1. Ti2VN3 (P63/mmc): DFT-r2SCAN unit cell volume (Z = 2) 110.2 Å³
2. Ca2Sc2AlSe6 (C2/m): DFT (LDA) unit cell volume (22 atoms) 499.4 Å³